When C2Cl4N3P (space group Cmcm) (at 1 GPa) is calculated with LDA, the m$_{e}$* is 3.09 m₀.

We ran r2SCAN on Ca3Zn2Al4 (space group C2/m) and found that its PDOS(E$_{F}$) of calcium 3d orbitals per eV per atom of Ca is 0.35, its PDOS(E$_{F}$) of zinc 3d orbitals per eV per atom of Zn is 0.007 and its PDOS(E$_{F}$) of aluminum 3p orbitals per eV per atom of Al is 0.30.

We ran HSE06 on Ca3CeMn4O12 (space group Pm) and found that its largest absolute integrated magnetization in any Mn atomic sphere is 3.12 μB.

We ran r2SCAN on V$_{3}$Cr$_{2}$Mn (space group P4/mmm) and found that its imaginary part of the interband dielectric function at 3 eV is 32 and its imaginary part of the interband dielectric function at 5 eV is 10.

We ran r2SCAN on barium metaniobate (BaNb$_{2}$O$_{6}$) (space group P-31m) and found that its m$_{n}$* parallel to the (001) plane is 1.7 m₀.

We ran WC on Ca$_{4}$Bi$_{2}$O (space group I4/mmm) (+1% axial strain in the [100] direction) and found that its calculated energy gap is 0.8 eV.

When AgAlSeS (space group I2$_{1}$2$_{1}$2$_{1}$) is calculated with r2SCAN, the shear modulus μ is 17.7 GPa, the Young's modulus is 48.6 GPa, the Poisson ratio is 0.37, the D$_{calc}$ is 4.47 g/cm^3, the bulk modulus B is 62.5 GPa and the universal anisotropy is 0.68.

We ran r2SCAN on B$_{13}$Fe$_{67}$Nb$_{20}$ metallic glass (remark: a learned potential made the glass) and found that its material density is 7.79 g/cm^3.